Simulation summary

compound; symmetry; method; remark; result
Au8Al2Sn; C2/m; r2SCAN meta-GGA; -; "CIE 1976 lightness 88; colour parameter a* 0.00; yellowness (b*) 1; C* 1"
orthorhombic Ge₄TeSe₃; Pmn2₁, #31; r2SCAN + SOC; The undoped crystal's own electrons and holes change the coefficient by 10 μV/K or more up to 10¹⁸ per cm³ at 600 K and up to 10¹⁹ at 900 K, and the second set's often at heavier doping and lower temperature too. Those values hang on the gap, and on giving electrons and holes the same relaxation time. r2SCAN usually makes a gap too narrow. HSE06 gives these bands a gap of 0.81 eV; "equilibrium electron-hole pair density of the undoped crystal at 300 K 7.2e+13 cm⁻³; equilibrium electron-hole pair density of the undoped crystal at 600 K 1.4e+17 cm⁻³; equilibrium electron-hole pair density of the undoped crystal at 900 K 2.7e+18 cm⁻³"